PBEsol run on Ba3SiS4O in R3m finished: volume of the unit cell (hexagonal axes, 27 atoms) = 729.9 Å³
MS-B86bl run on MgYCu4 in F-43m finished: unit cell volume (24 atoms) = 370.8 Å³